Ca2La2Sb2N (I4/mmm)
functional: r2SCAN+rVV10
reflectance (λ = 450 nm): 36 %
reflectance (λ = 550 nm): 35 %
reflectance (λ = 633 nm): 31 %
reflectance (λ = 650 nm): 30 %

Ag4RuO5 (P-1)
functional: r²SCAN
ΔHf: -0.46 eV per atom

Pm-3m FeCo(110) on R-3m KErS2(10-14)
functional: r2SCAN+rVV10
shortest nearest-neighbour distance across the interface: 2.40 angstrom
potential step due to the interface dipole: 2.21 eV

barium copper tin arsenide (BaCuSnAs2) (C2/m)
functional: r2SCAN+rVV10
Ba 5d partial density of states at the Fermi level per eV per Ba atom: 0.19
Cu 3d partial density of states at the Fermi level per eV per Cu atom: 0.28
Sn 5s partial density of states at the Fermi level per eV per Sn atom: 0.091
Sn 5p partial density of states at the Fermi level per eV per Sn atom: 0.13
As 4s partial density of states at the Fermi level per eV per As atom: 0.014
As 4p partial density of states at the Fermi level per eV per As atom: 0.66

Cu-Ag compound Cu7Ag (I4/mmm)
functional: r²SCAN
Cu 3d electron count per atom (filled states): 9.8
barycentre of the filled part of the Cu 3d band referenced to the Fermi energy: -2.92 eV
Ag 4d electron count per atom (filled states): 9.8
barycentre of the filled part of the Ag 4d band referenced to the Fermi energy: -5.48 eV

GeSeS (P21/c)
functional: r2SCAN+rVV10
elastic tensor component C46: -0.5 GPa

Zr-Ti-Pd compound ZrTiPd (I4mm)
functional: EAM (force field)
remark: doubtful: it relaxed to a cell whose proportions differ from the given one's by over 8%; without LO-TO splitting
ω_max(Γ): 222 1/cm

amorphous HfO2, F on O's site
functional: HSE
remark: this method failed its lab check; a learned potential made the glass
std. dev. of the 0/-1 charge transition level (above VBM, over sites): 0.29 eV
std. dev. of the +1/-1 charge transition level (above VBM, over sites): 0.28 eV

B33 HfNi
functional: r²SCAN
average volume per atom: 16.0 Å3/atom

Cu3SeS2 (Cmc21)
functional: r²SCAN
net transport spin polarization along the majority-spin direction: 0.00 %
lowest intraband plasma frequency over all polarization directions: 4.36 eV
ωp (maximum over directions): 4.77 eV
electron mean free path–resistivity product λρ_0: 10.9 10⁻¹⁶ Ω m²
best-axis ρλ product: 9.9 10⁻¹⁶ Ω m²
ρλ along the worst axis: 11.6 10⁻¹⁶ Ω m²

Cr-Ni-Ir compound Cr2NiIr2 (C2/m)
functional: r2SCAN with spin–orbit coupling
magnetocrystalline anisotropy K: 8.06 MJ/m³
magnetocrystalline anisotropy energy: 1.6 meV per magnetic atom

TaOI2 (C2/m)
functional: r2SCAN with spin–orbit coupling
valence-band spin-splitting energy: 0.00 meV
coefficient α of the SOC-induced valence-band spin splitting: 0.00 eV Å
conduction-band spin splitting: 0.00 meV
coefficient α of the linear-in-k spin splitting in the conduction band: 0.00 eV Å

Sc6PS4 (Cmcm)
functional: r²SCAN
crystallographic density Dx: 3.56 g/cm3

cesium sodium vanadium chloride (Cs2NaVCl6) (Fm-3m)
functional: r2SCAN+U+rVV10
⟨q_Bader⟩(Cs): 0.87 e
⟨q_Bader⟩(Na): 0.89 e
⟨q_Bader⟩(V): 1.80 e
⟨q_Bader⟩(Cl): -0.74 e

inverse spinel Cd2SnO4 (Imma)
functional: r²SCAN
calculated VBM–CBM gap: 0.85 eV

Y-Nb-Pd compound Y2NbPd9 (P4/mmm)
functional: r²SCAN
average atomic basin volume of yttrium from Bader analysis: 13.1 Å³
average atomic basin volume of niobium from Bader analysis: 12.9 Å³
average atomic basin volume of palladium from Bader analysis: 17.6 Å³